DFT results

compound  space group  system  functional  remark  r2SCAN final-state (FS) energy of H<sub>2</sub> split into neighbouring adsorbates [eV]
Zn<sub>15</sub>PtTe<sub>16</sub>  I-42m  (110) surface plane  r2SCAN  on the Zn3PtTe4 side of (110), next to Pt  -0.51